Sc4GaAs in #97
functional: DFT-r2SCAN
volume of the unit cell (Z = 2): 252.1 Å³

LiCuAu2 in #123
functional: DFT-r2SCAN
unit cell volume (4 atoms): 58.04 Å³
volume per atom: 14.51 Å³

CaAg2SiSe4 in #23
functional: DFT-HSE06
unit-cell volume: 399.2 Å³
number of formula units Z: 2
volume per atom: 24.95 Å³

Cu4InSb in #216
functional: PET-MAD-S 1.6 (machine-learned potential)
unit-cell volume: 365.7 Å³
number of formula units Z: 4

Al4HfC4 in P-3m1
functional: DFT-PBE
unit cell volume: 212.6 Å³
number of formula units Z: 2
volume per atom: 11.81 Å³

LaIrPt in #187
functional: GAM
unit cell volume: 69.66 Å³
number of atoms in the cell: 3
volume per atom: 23.22 Å³

Zn6TeS4Se in #8
functional: Stillinger-Weber (force field)
cell volume (Z = 2): 525.0 Å³

NaCdAs in #194
functional: DFT-r2SCAN
unit cell volume (6 atoms): 145.6 Å³
volume per atom: 24.27 Å³

HgAs2 in I4122
functional: r²SCAN+D4
unit cell volume (12 atoms): 306.0 Å³

rock-salt InAs in Fm-3m
functional: LAK
unit-cell volume (Z = 4): 193.8 Å³

MnFe in #187
functional: MEAM (force field)
cell volume (Z = 1): 24.08 Å³

A15 Ti3Ir in Pm-3n
functional: rVV10
unit cell volume (Z = 2): 128.0 Å³

Ta2TiSi3C6 in #156
functional: r²SCAN+D3(BJ)
volume of the unit cell: 143.3 Å³
number of atoms in the cell: 12

LiZn2GaPb in #119
functional: PET-MAD-S 1.6 (machine-learned potential)
volume of the unit cell (10 atoms): 215.6 Å³
volume per atom: 21.56 Å³

TaV4Fe5 in #123
functional: DFT-r2SCAN
volume of the conventional unit cell: 130.0 Å³
number of atoms in the cell: 10

Co3Ru2 in #123
functional: r²SCAN+rVV10
volume of the unit cell (10 atoms): 118.1 Å³

Ni5PtO8 in #71
functional: r²SCAN+U
unit cell volume (Z = 2): 291.5 Å³

scandium(III) selenide in #70
functional: DFT-HSE06
cell volume V (Z = 16): 1938 Å³

K2NaGaH6 in Fm-3m
functional: DFT-r2SCAN
unit cell volume: 521.3 Å³
number of atoms in the cell: 40

NaY2CuSe4 in #63
functional: DFT-r2SCAN
cell volume: 778.9 Å³
number of atoms in the cell: 32

cesium magnesium phosphate in #147
functional: DFT-r2SCAN
conventional cell volume (Z = 2): 234.2 Å³

NaGaTeSe in #9
functional: r²SCAN+rVV10
unit cell volume: 458.9 Å³
number of atoms in the cell: 16
volume per atom: 28.68 Å³

La2Cu2O5 in Pbam
functional: DFT-r2SCAN
volume of the unit cell (Z = 2): 222.4 Å³
volume per atom: 12.35 Å³

PtPb3P2 in #1
functional: PET-OMat-S (machine-learned potential)
unit cell volume (Z = 2): 317.7 Å³

PbSn5Se6 in #12
functional: r²SCAN+rVV10
cell volume V: 650.6 Å³
number of formula units Z: 2

strontium pyroniobate in #36
functional: DFT-PBEsol
unit cell volume (44 atoms): 602.7 Å³

Ca4As2O in #122
functional: r²SCAN+rVV10
conventional cell volume: 794.6 Å³
number of atoms in the cell: 28

Cs3SeO4H in #215
functional: B1WC
unit cell volume (Z = 1): 222.2 Å³

Cu2MnSiS3Se in Cm
functional: DFT-PBEsol
unit cell volume (16 atoms): 298.6 Å³

Cu2AuIn in #123
functional: DFT (LDA)
cell volume (4 atoms): 58.45 Å³

Ga4In3P5As2 in R3m
functional: PET-MAD-S 1.6 (machine-learned potential)
unit cell volume (hexagonal axes): 978.0 Å³
number of formula units Z: 3

La8SbAs4S3 in #166
functional: MACE-MPA-0 (machine-learned potential)
unit-cell volume (hexagonal axes, Z = 3): 1379 Å³